Calculated properties

With r2SCAN+rVV10, we obtain for hexagonal RhIn₆Bi₂ intermetallic in P-62m an electric field gradient V_zz at Rh of 3.60 ×10²¹ V/m², a η of the EFG at Rh of 0.00, an electric field gradient V_zz at Bi of -8.79 ×10²¹ V/m², a η of the EFG at Bi of 0.00, a size of the Bi NMR quadrupolar coupling C_Q of 89.7 MHz and a maximum bismuth nuclear quadrupole resonance (NQR) frequency of 15.0 MHz.
Calculations on monoclinic Mg₄Pd₃Au₂ intermetallic in C2/m with r²SCAN yield a mean imaginary dielectric constant ε₂ due to interband transitions at wavelengths of 800 to 2500 nm of 34.
Calculations on tetragonal Ti₅Ta₂FeCo₂ intermetallic in P4/mbm with r²SCAN yield an electric field gradient V_zz at Ta of 10.5 ×10²¹ V/m², a η of the EFG at Ta of 0.47, a size of the Ta NMR quadrupolar coupling C_Q of 807 MHz, a maximum tantalum nuclear quadrupole resonance (NQR) frequency of 169 MHz, an electric field gradient V_zz at Fe of -2.86 ×10²¹ V/m² and a η of the EFG at Fe of 0.00.
Calculations on rhombohedral Ba₄PbCl₁₀ (barium lead chloride) in R-3m with r2SCAN + SOC yield a r²SCAN energy gap with spin-orbit interaction of 3.88 eV.